First-principles data

[MACE-MPA-0 (machine-learned potential)] BaSrNiBiO6 [F-43m, cubic]: unit cell volume (Z = 4) = 573.3 Å³
[GGA-PBEsol] K2CuFeH6 [P4/mmm, tetragonal]: cell volume (10 atoms) = 105.3 Å³